Simulation summary

- HoMgIn in P-62m, (0001) surface, ending in Mg3In2 over Ho3In: DFT-r2SCAN electron work function 3.9 eV
- SrGa$_{4}$S$_{7}$ in Pmn2$_{1}$, orthorhombic: DFT-r2SCAN second-order elastic constant C$_{44}$ 14.1 GPa, second-order elastic constant C$_{55}$ 6.9 GPa, second-order elastic constant C$_{66}$ 7.9 GPa